[r²SCAN+rVV10] MgV8O20 (Pm) (remark: the magnetic order is undecided): largest atomic moment = 0.40 μB, magnetisation = 0.07 T, size of the spin polarisation at Fermi level = 100 %, lead of parallel spins over the best other order = 0.0 meV per magnetic atom
[r²SCAN+U] Mg1 O3 V2 (Immm): largest atomic moment = 2.19 μB, magnetisation = 0.00 T, lead of parallel spins over the best other order = -273 meV per magnetic atom
[r²SCAN+U] Mg1 O10 V5 (P1): largest atomic moment = 1.46 μB, magnetisation = 0.47 T, lead of parallel spins over the best other order = 3 meV per magnetic atom
[HSE06 hybrid DFT] SrMn3HfN5 (Cmcm): largest atomic moment = 3.34 μB, magnetisation = 0.00 T
[r2SCAN meta-GGA] GdAlNb2O6 (Ima2): largest atomic moment = 6.82 μB, magnetisation = 0.00 T, lead of parallel spins over the best other order = -1 meV per magnetic atom
[r2SCAN meta-GGA] Mn1 Si1 Y1 (P4/nmm): largest atomic moment = 3.60 μB, magnetisation = 0.00 T, size of the spin polarisation at Fermi level = 0.00 %, lead of parallel spins over the best other order = -162 meV per magnetic atom
[r2SCAN meta-GGA] MnFe2Co3 (P-3m1): largest atomic moment = 3.26 μB, magnetisation = 2.36 T, size of the spin polarisation at Fermi level = 78 %, lead of parallel spins over the best other order = 210 meV per magnetic atom
[r²SCAN+U] As1 Ca1 Cr4 Mg4 Na1 O24 Si5 (I-4c2): largest atomic moment = 2.41 μB, magnetisation = 0.00 T, lead of parallel spins over the best other order = -1 meV per magnetic atom